Computed values

At the r²SCAN with spin–orbit coupling level, mobile electrons in monoclinic Mg3Zr2TiN6 in C2/m (remark: The undoped crystal's own electrons and holes change the coefficient by 10 μV/K or more up to 10¹⁸ per cm³ at 900 K, and the second set's often at heavier doping and lower temperature too. Those values hang on the gap, and on giving electrons and holes the same relaxation time. r2SCAN usually makes a gap too narrow. HSE06 gives these bands a gap of 1.72 eV) shows a thermoelectric power (TEP) at 600 K with doping of 1e+18 per cubic centimetre of -604 μV/K, a thermoelectric power (TEP) at 600 K with doping of 1e+19 per cubic centimetre of -407 μV/K, a thermoelectric power (TEP) at 600 K with doping of 1e+20 per cubic centimetre of -220 μV/K and a thermoelectric power (TEP) at 600 K with doping of 1e+21 per cubic centimetre of -74 μV/K.

According to DFT (r2SCAN), SrCaPd2Al4 in Amm2 has an unscreened plasma frequency of 4.56 eV, an rms Fermi velocity ⟨v_F²⟩^(1/2) of 6.31 ×10⁵ m/s, a ρ0λ product of 16.0 ×10⁻¹⁶ Ω m², a minimum plasma frequency of 3.80 eV, a maximum Drude plasma frequency of 4.98 eV and a ρ × λ (best axis) of 14.1 ×10⁻¹⁶ Ω m².

According to hybrid DFT (HSE06), trigonal Ag2HPO4 in P3112 has a calculated electronic band gap of 2.93 eV.

According to r²SCAN with HSE06 band edges, Si_N in alpha-P3N5 in C2/c (at (0.14, 0.36, 0.9), Wyckoff 8f) has a zero-phonon line (ZPL) for electron capture at q = 0 of 3.34 eV, a lattice relaxation energy for electron capture by the 0 charge state of 0.94 eV, a mean phonon energy Eph for capture of an electron by the 0 charge state of 70 meV, a lower bound on the electron–phonon coupling strength (Huang–Rhys S) for electron capture at defect charge 0 of 13.5, a classical barrier height Eb for radiationless electron capture at defect charge 0 of 1.52 eV and a PL peak position for radiative electron capture by the 0 charge state of 2.40 eV.

According to hybrid DFT (HSE06), orthorhombic ordered HgSi0.25Ge0.75 in Pmm2 has a cell volume per atom of 27.3 A^3/atom.

At the DFT (r2SCAN) level, the (001) surface plane of orthorhombic PrNiSi2 in Cmcm (slab: large) shows a S adsorption energy (r2SCAN) of -2.15 eV.

At the DFT (r2SCAN) level, monoclinic Sc6RhIn3 in P21/m shows an In 5p orbital occupancy per atom of 2.6 and an occupied In 5p band center relative to the Fermi level of -2.36 eV.

According to DFT (r2SCAN), the (101) surface of SrCaZn2O4 in P21/m has a γ_surf of 0.87 J m-2.

At the r²SCAN+rVV10 level, monoclinic Na2CuSb2 in C2/m shows an interband contribution to ε2 at 3 eV of 12 and an interband contribution to ε2 at 5 eV of 7.8.

According to r²SCAN+rVV10, the (001) surface plane of orthorhombic La5Si2P2 in Cmce (terminated by 2 La, with Si beneath) has a workfunction of 2.52 eV.

At the DFT (r2SCAN) level, tetragonal Ca2NiAsN in P4/mmm shows an absorption cross section per unit volume of a small sphere in water from 400 to 700 nm of 25 μm²/μm³ and an absorption cross section per unit volume of a small sphere in water from 700 to 1350 nm of 3.5 μm²/μm³.

At the r²SCAN+U shifted to the HSE06 gap level, triclinic Ni2V3W(PO4)6 in P1 shows an index of refraction at 589 nm for light polarized 31° from the c-axis of 1.91, a refractive index at 589 nm for light polarized at 15° to a of 1.94 and a refractive index for 589 nm light polarised at an angle of 50° to the b-axis of 2.00.

At the DFT (r2SCAN) level, monoclinic Fe2Rh3Ir5 in C2/m shows an EFG tensor eigenvalue Vzz for Fe of -1.27 ×10²¹ V/m² and a (Vxx − Vyy)/Vzz at the Fe site of 0.77.

According to EAM (force field), tetragonal MoPt3Cu2 in P4/mmm (remark: without LO-TO splitting) has a top zone-centre optical mode of 224 cm^-1.

According to DFT (r2SCAN), orthorhombic Rh2ZrSi in Cmcm has a B0 of 211 GPa.

According to hybrid DFT (HSE06), Ga2BNP2 in Cm has a calculated minimum vertical band gap of 1.441 eV.